Calculated properties

## Sr$_{2}$InSn in Fm$\bar{3}$m, No. 225
r2SCAN results
stiffness matrix element C$_{11}$: 38.1 GPa
stiffness matrix element C$_{12}$: 29.6 GPa
stiffness matrix element C$_{44}$: 29.2 GPa